First-principles data

formula & symmetry & method & result \\
\hline
tetragonal Rb$_{2}$KScF$_{6}$ & - & r2SCAN & energy spacing of the two uppermost valence bands 0.00 eV \\
tetragonal Ir$_4$MnSi$_3$Zr$_2$ & P-4m2, No. 115 & r2SCAN & size of the Mn NMR quadrupolar coupling C$_Q$ 0.988 MHz; highest NQR transition frequency for Mn 0.296 MHz \\